Q: What does optB88-vdW give for GaAgP2S6 [C2]?
A: The unit-cell volume is 421.4 Å³ and the number of atoms in the cell is 20.

Task: estimate the DFT (r2SCAN) result for Cu2YGeSi [I4mm].
Answer: unit-cell volume 161.2 Å³, number of atoms in the cell 10 and volume per atom 16.12 Å³

Q: What does hybrid DFT (HSE06) give for In3AlAsP3 [Pmm2]?
A: The unit-cell volume is 199.3 Å³, the number of formula units Z is 1 and the volume per atom is 24.91 Å³.

Q: What does r²SCAN+U give for MoSn2CsF8 [P-1]?
A: The unit-cell volume (12 atoms) is 229.6 Å³.

Q: What does PET-MAD-S 1.6 (machine-learned potential) give for Cu5ScY4 [P4/mmm]?
A: The unit-cell volume is 199.9 Å³ and the number of atoms in the cell is 10.

Task: estimate the AM05 result for InAg2Au3 [P-6m2].
Answer: unit-cell volume 106.2 Å³ and number of atoms in the cell 6

Task: estimate the DFT (r2SCAN) result for Re2HfB2C [P4/mmm].
Answer: unit-cell volume 71.28 Å³, number of atoms in the cell 6 and volume per atom 11.88 Å³

Task: estimate the DFT-PBEsol result for SrGa2O4 [Pnma].
Answer: unit-cell volume 308.3 Å³ and number of atoms in the cell 28

Task: estimate the SevenNet-l3i5 (machine-learned potential) result for rock-salt boron monophosphide.
Answer: unit-cell volume (8 atoms) 85.28 Å³

Task: estimate the PET-OMAD-S (machine-learned potential) result for tungstic oxide [P4/nmm].
Answer: unit-cell volume (Z = 2) 111.3 Å³

Q: What does DFT-PBEsol give for cotunnite-type zirconium oxide?
A: The unit-cell volume is 119.5 Å³, the number of formula units Z is 4 and the volume per atom is 9.956 Å³.

Task: estimate the DFT-PBEsol result for NbAlC2 [P6_3mc].
Answer: unit-cell volume (8 atoms) 105.8 Å³